First-principles data

r²SCAN+SOC gives a sheet of Sn3CuO4 in Amm2 (1 layer) (remark: doubtful) a work function of 4.73 eV. r2SCAN predicts that monoclinic Ca3Sc4O8 (312) in C2/m, no. 12 has a work function of 2.82 eV. r2SCAN gives monoclinic La6Ir3Au2 (001) in C2/m, no. 12 (terminated by 3 La, with 3 Ir beneath) a work function of 2.66 eV. r2SCAN predicts that the (01-12) surface of SmAu3Al7 in R-3c (ending in half a plane of Al over Au) has a work function of 4.26 eV. r2SCAN predicts that the (01-15) surface of η-Ti3N2 in R-3m (ending in Ti over N) has a work function of 3.58 eV. r2SCAN gives delta′-niobium nitride (10-11) in P63/mmc, no. 194 a work function of 3.72 eV. Experimentally, NbN (phase not stated) has a work function of 3.92 eV. r2SCAN predicts that orthorhombic ScFe6Ga6 (010) in Immm, no. 71 (ScGa4-terminated, with Ga beneath) has a work function of 4.61 eV. r²SCAN-L gives monoclinic MgPd2Ag6 (001) in C2/m, no. 12 (18.0 Å film) a work function of 4.27 eV. PBEsol gives the (001) surface of TaPt2 in I4/mmm (8.4 Å film) a work function of 5.39 eV. PBEsol predicts that tetragonal Sc5Co4Cu (110) in P4/mmm, no. 123 (6.5 Å film) has a work function of 3.90 eV. r2SCAN gives tetragonal CaSc4Pd5 (101) in P4/mmm, no. 123 (terminated by half a plane of CaPd, with ScPd beneath) a work function of 3.39 eV. r2SCAN gives rhombohedral Mo3N2 (10-11) in R-3m, no. 166 (N-terminated, with Mo beneath) a work function of 4.50 eV. r2SCAN predicts that Pu2C3-type yttrium sesquicarbide (211) (Y-terminated, with C and C beneath) has a work function of 2.72 eV. r2SCAN predicts that orthorhombic ZrCrSi (110) in Pnma, no. 62 has a work function of 3.87 eV. r2SCAN predicts that orthorhombic ScMgPt2Ga4 (100) in Amm2, no. 38 (Ga-terminated, with ScPt beneath) has a work function of 4.33 eV. r2SCAN predicts that the (122) surface of Cu5Au4Al in P-1 has a work function of 4.94 eV. r2SCAN predicts that L21 TiFe2Ga (110) (6.1 Å film) has a work function of 4.43 eV. r2SCAN gives NiAs-type scandium monotelluride (10-11) a work function of 2.60 eV. r²SCAN+SOC gives rhombohedral VMo4 (0001) in R-3m, no. 166 (13.4 Å film) a work function of 3.91 eV. r2SCAN predicts that cubic Nb6SbTe (100) in Pm-3, no. 200 (Nb-terminated, with Nb2Sb beneath) has a work function of 3.68 eV. r2SCAN gives trigonal BiFeIrO6 (10-12) in P-31c, no. 163 (O-terminated, with O, O and O beneath) a work function of 6.15 eV. PBEsol gives the (110) surface of VMo in Fd-3m (12.9 Å film) a work function of 4.73 eV. r2SCAN gives the (01-12) surface of La2Rh3Ir in R-3m (ending in half a plane of La over RhIr) a work function of 3.26 eV. r2SCAN gives tetragonal YPt3P (100) in P4mm, no. 99 (terminated by half a plane of YPt, with Pt2P beneath) a work function of 4.12 eV. r2SCAN predicts that the (010) surface of Sr3Ca3Au4 in Amm2 (ending in half a plane of Ca over Sr) has a work function of 2.71 eV. r2SCAN gives rhombohedral CuGeAsS (0001) in R3m, no. 160 (As-terminated, with Ge beneath) a work function of 4.73 eV. r2SCAN gives the (010) surface of Sc5SbSe5 in C2/m a work function of 3.60 eV. r2SCAN gives monoclinic MgSi16O32 (110) in P2/m, no. 10 (terminated by Si (out of Si2O3), with SiO3 (out of Si2O3) and O beneath) a work function of 5.83 eV. r2SCAN predicts that the (100) surface of Zr3Cu in P4/mmm (ending in ZrCu over 2 Zr) has a work function of 3.49 eV. r2SCAN predicts that tetragonal MnAg3 (114) in I4/mmm, no. 139 has a work function of 4.37 eV. r2SCAN predicts that the (10-10) surface of Ni2Ga3 in P-3m1 (ending in half a plane of Ga over NiGa) has a work function of 4.63 eV. r2SCAN predicts that cubic TaW (331) in Fd-3m, no. 227 has a work function of 4.30 eV.